DFT results

K₃ClBr₂ in P3̄m1 / WC / unit cell volume 200.8 Å³ / number of formula units Z 1
HfIrCoZn in F4̄3m / GGA-PBEsol / volume of the unit cell (Z = 4) 227.4 Å³
CdSO4 in P3121 / r²SCAN / volume of the unit cell 221.0 Å³ / number of formula units Z 3
zinc-blende Si₀.₅Ge₀.₅ / GFN1-xTB (tight binding) / cell volume (8 atoms) 185.2 Å³
Mg₄CuGa in I422 / optB86b-vdW / volume of the conventional unit cell 227.6 Å³ / number of atoms in the cell 12
double perovskite MgNd₂TiO₆ / GGA-PBEsol / conventional cell volume (Z = 2) 233.0 Å³
TiPtSe₄ in P3̄m1 / PBE+D3(BJ) / cell volume V 124.1 Å³ / number of formula units Z 1 / volume per atom 20.69 Å³
ordered Mo₀.₅W₀.₅O₃ in P4mm / GGA-PBE / unit cell volume 115.5 Å³ / number of atoms in the cell 8
HeTi₈O₁₆ in Cm / r²SCAN / volume of the unit cell 559.0 Å³ / number of atoms in the cell 50
K3TeH in Pm-3m / GGA-PBEsol / volume of the conventional unit cell (5 atoms) 145.9 Å³
wurtzite-derived Zn₂PN₃ / HSE / unit cell volume (24 atoms) 251.5 Å³
MgPb₂SnTe₂S₂ in P2/m / LDA / cell volume (8 atoms) 212.5 Å³
Cd₂Zn₂S₃Te in P3m1 / GGA-PBEsol / cell volume 192.9 Å³ / number of formula units Z 1
Cs₂ZnSnTe₄ in I4̄2m / r²SCAN / cell volume V 627.0 Å³ / number of atoms in the cell 16 / volume per atom 39.19 Å³
MgZn₂Hg₂Te₅ in Imm2 / PET-OMat-S (machine-learned potential) / volume of the unit cell 666.9 Å³ / number of formula units Z 2
PdTe₂ in P3̄m1 / r2SCAN+rVV10 / cell volume V (3 atoms) 73.38 Å³